Calculated properties

Compound & Symmetry & System & Method & Remark & Result \\
\hline
Zn$_5$Ir & Cmmm & - & r2SCAN & - & energy above hull 67 meV/atom; cohesive energy 2.58 eV/atom; states at Fermi level 0.28 per eV per atom; unenhanced Sommerfeld coefficient 4.02 mJ/(mol K²); density 10.45 g/cm³; formation energy with spin-orbit coupling -0.157 eV/atom \\
a-Nb$_{0.66}$Ti$_{0.21}$Ta$_{0.13}$O$_{2.395}$ & - & - & r2SCAN+rVV10 & a learned potential made the glass & vibrational entropy at 300 K 2.32 k_B per atom; zero-point energy 72.0 meV/atom \\
RhMo$_2$Ta$_3$ & P4/mmm & - & r2SCAN & - & energy above hull 32 meV/atom; cohesive energy 7.08 eV/atom; states at Fermi level 0.63 per eV per atom; unenhanced Sommerfeld coefficient 9.00 mJ/(mol K²); density 14.11 g/cm³; formation energy with spin-orbit coupling -0.323 eV/atom \\
Cr$_3$AlZn$_2$Se$_8$ & R$\bar{3}$m & - & r2SCAN & - & isochoric heat capacity (50 K) 85 J/(mol K); isochoric heat capacity (100 K) 207 J/(mol K); isochoric heat capacity (200 K) 300 J/(mol K); isochoric heat capacity (298 K) 325 J/(mol K); isochoric heat capacity (600 K) 343 J/(mol K); isochoric heat capacity (1000 K) 347 J/(mol K) \\
Ca(SCN)2·4H2O & P3221 & - & r2SCAN+rVV10 & - & isochoric heat capacity (50 K) 63 J/(mol K); isochoric heat capacity (100 K) 137 J/(mol K); isochoric heat capacity (200 K) 230 J/(mol K); isochoric heat capacity (298 K) 281 J/(mol K); isochoric heat capacity (600 K) 348 J/(mol K); isochoric heat capacity (1000 K) 388 J/(mol K) \\
La3NiN & Pnma & - & r2SCAN & - & energy above hull 1 meV/atom; cohesive energy 4.99 eV/atom; states at Fermi level 0.75 per eV per atom; unenhanced Sommerfeld coefficient 8.85 mJ/(mol K²); density 6.86 g/cm³ \\
BeZn$_3$O$_4$ & Pmn2$_1$ & - & r2SCAN & - & isochoric heat capacity (50 K) 22.4 J/(mol K); isochoric heat capacity (100 K) 56.8 J/(mol K); isochoric heat capacity (200 K) 111.2 J/(mol K); isochoric heat capacity (298 K) 145.6 J/(mol K); isochoric heat capacity (600 K) 182.4 J/(mol K); isochoric heat capacity (1000 K) 192.8 J/(mol K) \\
CrHf$_5$Sb$_2$ & I4/mcm & - & r2SCAN & - & energy above hull 16 meV/atom; cohesive energy 5.45 eV/atom; states at Fermi level 0.60 per eV per atom; unenhanced Sommerfeld coefficient 11.28 mJ/(mol K²); density 11.84 g/cm³; formation energy with spin-orbit coupling -0.403 eV/atom \\
Fe$_5$SbAs$_3$ & Imm2 & shear strain of +2.25% between the [001] and [100] directions & PBEsol+DMFT & - & electronic heat capacity coefficient γ 93.15 mJ/(mol K²) \\
PdNb$_5$Ti$_6$ & Immm & - & r2SCAN & - & energy above hull 73 meV/atom; cohesive energy 5.40 eV/atom; states at Fermi level 1.41 per eV per atom; unenhanced Sommerfeld coefficient 39.8 mJ/(mol K²); density 6.97 g/cm³ \\
FeCoAl2 & Fm-3m & at 15 GPa & PBEsol+DMFT & - & electronic heat capacity coefficient γ 8.188 mJ/(mol K²) \\
Nb$_3$B$_2$As & P6$_3$/mmc & - & r2SCAN & - & energy above hull 87 meV/atom; cohesive energy 6.50 eV/atom; states at Fermi level 0.22 per eV per atom; unenhanced Sommerfeld coefficient 3.12 mJ/(mol K²); density 7.42 g/cm³ \\
PdPrP & P6$_3$/mmc & - & r2SCAN & - & energy above hull 0.0 meV/atom; states at Fermi level 0.29 per eV per atom; unenhanced Sommerfeld coefficient 2.04 mJ/(mol K²); density 7.48 g/cm³ \\
Sr7Mn4O15 & P21/c & - & r2SCAN+U & - & isochoric heat capacity (50 K) 91 J/(mol K); isochoric heat capacity (100 K) 231 J/(mol K); isochoric heat capacity (200 K) 421 J/(mol K); isochoric heat capacity (298 K) 515 J/(mol K); isochoric heat capacity (600 K) 608 J/(mol K); isochoric heat capacity (1000 K) 634 J/(mol K) \\
CrMn3Ir12 & P4/mmm & - & r2SCAN & - & energy above hull 16 meV/atom; cohesive energy 6.40 eV/atom; states at Fermi level 0.82 per eV per atom; unenhanced Sommerfeld coefficient 30.9 mJ/(mol K²); density 18.87 g/cm³; formation energy with spin-orbit coupling -0.243 eV/atom \\
LaCaTeSe & R3m & - & r2SCAN+rVV10 & - & energy above hull 66 meV/atom; cohesive energy 4.95 eV/atom; states at Fermi level 0.46 per eV per atom; unenhanced Sommerfeld coefficient 4.36 mJ/(mol K²); density 5.39 g/cm³; formation energy with spin-orbit coupling -2.031 eV/atom \\
Y2CoP & P21/m & - & r2SCAN & - & energy above hull 140 meV/atom; cohesive energy 4.94 eV/atom; states at Fermi level 0.34 per eV per atom; unenhanced Sommerfeld coefficient 3.24 mJ/(mol K²); density 5.40 g/cm³ \\
GaMnMoC & P$\bar{6}$m2 & - & r2SCAN & - & energy above hull 65 meV/atom; cohesive energy 4.96 eV/atom; states at Fermi level 0.54 per eV per atom; unenhanced Sommerfeld coefficient 5.08 mJ/(mol K²); density 7.82 g/cm³ \\
CrZrO4 & P2/c & - & r2SCAN+U & - & vibrational entropy (50 K) 3.0 J/(mol K); vibrational entropy (100 K) 16.2 J/(mol K); vibrational entropy (200 K) 55.8 J/(mol K); vibrational entropy (298 K) 94.2 J/(mol K); vibrational entropy (600 K) 182.4 J/(mol K); vibrational entropy (1000 K) 254.4 J/(mol K) \\
V8Au & I4/mmm & - & PBEsol+DMFT & - & electronic heat capacity coefficient γ 27.657 mJ/(mol K²) \\
Ru$_3$Nb$_2$Zr & Cmmm & - & r2SCAN & - & energy above hull 74 meV/atom; cohesive energy 6.61 eV/atom; states at Fermi level 0.95 per eV per atom; unenhanced Sommerfeld coefficient 13.38 mJ/(mol K²); density 9.87 g/cm³ \\
La$_2$O & P4/mmm & - & r2SCAN & - & vibrational entropy (50 K) 19.8 J/(mol K); vibrational entropy (100 K) 48.9 J/(mol K); vibrational entropy (200 K) 90.6 J/(mol K); vibrational entropy (298 K) 118.2 J/(mol K); vibrational entropy (600 K) 168.9 J/(mol K); vibrational entropy (1000 K) 206.7 J/(mol K) \\
UFeTlSe$_3$ & Cmcm & - & r2SCAN+rVV10 & - & cohesive energy 4.50 eV/atom; states at Fermi level 0.47 per eV per atom; unenhanced Sommerfeld coefficient 6.66 mJ/(mol K²); density 7.77 g/cm³; formation energy with spin-orbit coupling -0.909 eV/atom \\
NiPt$_8$ & I4/mmm & (100)-oriented surface, 4.1 Å thick layer & PBEsol+DMFT & - & electronic heat capacity coefficient γ 61.173 mJ/(mol K²) \\